Computed values

- S5SnY6 (space group C2/m): r2SCAN meta-GGA band centre from the Fermi level (filled shells, S 3p) -5.36 eV
- CGe2Mn2Y2 (space group C2/m): r2SCAN meta-GGA band centre from the Fermi level (filled shells, Ge 4p) -3.12 eV, electrons per atom (filled shells, C 2p) 3.4, band centre from the Fermi level (filled shells, C 2p) -3.26 eV
- Ag2GaTe3 (space group Cc): r²SCAN+rVV10 band centre from the Fermi level (filled shells, Te 5s) -11.19 eV, electrons per atom (filled shells, Te 5p) 4.4, band centre from the Fermi level (filled shells, Te 5p) -2.53 eV
- Cs3TlMn2Cl9 (space group P-3m1): r²SCAN+U+rVV10 band centre from the Fermi level (filled shells, Mn 3d) -3.31 eV, electrons per atom (filled shells, Cl 3p) 5.6, band centre from the Fermi level (filled shells, Cl 3p) -2.45 eV
- kuramite Cu3S4Sn: r2SCAN meta-GGA band centre from the Fermi level (filled shells, S 3p) -3.91 eV
- BiCuS4Sn (space group Imma): r2SCAN meta-GGA band centre from the Fermi level (filled shells, Sn 5s) -8.31 eV, electrons per atom (filled shells, Sn 5p) 1.9, electrons per atom (filled shells, S 3p) 4.7, band centre from the Fermi level (filled shells, S 3p) -3.21 eV
- GaS2Sn (space group I4/mcm): r2SCAN meta-GGA band centre from the Fermi level (filled shells, Sn 5p) -4.34 eV, electrons per atom (filled shells, S 3p) 4.5, band centre from the Fermi level (filled shells, S 3p) -5.14 eV
- AgCuGeTe4Zn (space group I-4): r²SCAN+rVV10 band centre from the Fermi level (filled shells, Te 5p) -3.22 eV
- AsC2GeSc4 (space group P-6m2): r2SCAN meta-GGA band centre from the Fermi level (filled shells, C 2p) -1.85 eV, electrons per atom (filled shells, As 4s) 1.7, band centre from the Fermi level (filled shells, As 4s) -10.77 eV, electrons per atom (filled shells, As 4p) 3.8, band centre from the Fermi level (filled shells, As 4p) -2.77 eV
- Cu2Na2PuTe4 (space group C2/m): r²SCAN+rVV10 band centre from the Fermi level (filled shells, Te 5s) -10.99 eV, electrons per atom (filled shells, Te 5p) 4.6, band centre from the Fermi level (filled shells, Te 5p) -2.54 eV
- AsC2GaHf4 (space group P-6m2): r2SCAN meta-GGA band centre from the Fermi level (filled shells, C 2p) -3.49 eV, electrons per atom (filled shells, As 4s) 1.5, band centre from the Fermi level (filled shells, As 4s) -11.25 eV, electrons per atom (filled shells, As 4p) 3.7, band centre from the Fermi level (filled shells, As 4p) -3.21 eV
- Rb3ScTe6Th2 (space group C2/m): r²SCAN+rVV10 band centre from the Fermi level (filled shells, Th 5f) -2.79 eV, electrons per atom (filled shells, Te 5s) 1.7, band centre from the Fermi level (filled shells, Te 5s) -11.83 eV, electrons per atom (filled shells, Te 5p) 4.7, band centre from the Fermi level (filled shells, Te 5p) -3.52 eV
- AsBa2Sb2Sn2 (space group C2/m): r²SCAN+rVV10 band centre from the Fermi level (filled shells, Sb 5s) -8.59 eV, electrons per atom (filled shells, Sb 5p) 4.0, band centre from the Fermi level (filled shells, Sb 5p) -1.70 eV, electrons per atom (filled shells, As 4s) 1.7, band centre from the Fermi level (filled shells, As 4s) -10.11 eV, electrons per atom (filled shells, As 4p) 4.3